{"formula": "HgBe7Se6Te2", "sg": "Amm2", "xc": "PET-OMAD-S (machine-learned potential)", "unit-cell volume (32 atoms) [Å³]": 620.2, "volume per atom [Å³]": 19.38}
{"formula": "MnTiN", "sg": "I-4m2", "xc": "MACE-MPA-0 (machine-learned potential)", "unit-cell volume (12 atoms) [Å³]": 136.7, "volume per atom [Å³]": 11.39}
{"formula": "antifluorite magnesium silicide", "xc": "optB88-vdW", "unit-cell volume [Å³]": 260.7, "number of formula units Z": 4}
{"formula": "ordered Cd0.5Zn0.5O", "sg": "R3m", "xc": "LDA", "unit-cell volume (hexagonal axes) [Å³]": 160.0, "number of atoms in the cell": 12}
{"formula": "cesium bromodiiodide", "sg": "Pnma", "xc": "HSE06", "unit-cell volume [Å³]": 761.1, "number of formula units Z": 4, "volume per atom [Å³]": 47.57}
{"formula": "tolovkite (IrSbS)", "sg": "P213", "xc": "PBEsol", "unit-cell volume [Å³]": 217.8, "number of atoms in the cell": 12}
{"formula": "PdCsCl3", "sg": "Pm-3m", "xc": "r2SCAN+rVV10", "unit-cell volume (5 atoms) [Å³]": 124.5}
{"formula": "vanadium disulfide", "sg": "P42/mnm", "xc": "PBEsol", "unit-cell volume (6 atoms) [Å³]": 100.9}
{"formula": "BaAg2S2", "sg": "I4/mmm", "xc": "r2SCAN+rVV10", "unit-cell volume (10 atoms) [Å³]": 223.1}
{"formula": "SeS2", "sg": "C2", "xc": "LDA", "unit-cell volume [Å³]": 253.9, "number of atoms in the cell": 12}
{"formula": "K4AsF", "sg": "R-3m", "xc": "PBEsol", "unit-cell volume (hexagonal axes) [Å³]": 537.1, "number of formula units Z": 3}
{"formula": "Ca2PbSi3O9", "sg": "P-1", "xc": "r2SCAN+rVV10", "unit-cell volume [Å³]": 387.3, "number of formula units Z": 2}
{"formula": "ordered InAs0.875Sb0.125", "sg": "R3", "xc": "PBEsol", "unit-cell volume (hexagonal axes) [Å³]": 1261, "number of atoms in the cell": 48}
{"formula": "TaMo2VTe8", "sg": "P3m1", "xc": "rev-vdW-DF2", "unit-cell volume (12 atoms) [Å³]": 307.7, "volume per atom [Å³]": 25.64}
{"formula": "Ga2Ge3Bi5", "sg": "P1", "xc": "r2SCAN+rVV10", "unit-cell volume (Z = 8) [Å³]": 2493, "volume per atom [Å³]": 31.16}
{"formula": "Rh6FeTa", "sg": "P4/mmm", "xc": "SevenNet-l3i5 (machine-learned potential)", "unit-cell volume (8 atoms) [Å³]": 115.3}